DFT results

Sr<sub>2</sub>CoO<sub>4</sub> (space group I4/mmm, tetragonal) (double counting: following, bands: pbesol, kelvin: 600) was studied in PBEsol+DMFT at 600 K with no U on the anions, where its magnetic ions' share of the states at the poorer edge of the gap by DMFT, taken as 0 if there is no gap or a wide band sets it equals 0.00 %.